Calculated properties

With r²SCAN0, we obtain for tetragonal titanium beryllide a cell volume V (Z = 2) of 220.7 Å³.